First-principles data

Calculations on VPbGe (P3_112) with DFT-PBEsol yield a unit cell volume of 162.3 Å³ and a number of formula units Z of 3.

With DFT (LDA), we obtain for Li2SiWO6 (R3) a unit cell volume (hexagonal axes, Z = 3) of 282.1 Å³.

With DFT-PBE, we obtain for ordered Zr0.5Ti0.5Ge (Amm2) a unit cell volume of 142.6 Å³, a number of atoms in the cell of 8 and a volume per atom of 17.82 Å³.

Calculations on Li2CaMgAl2N4 (P2_1/c) with DFT-r2SCAN yield a unit cell volume (Z = 4) of 444.0 Å³.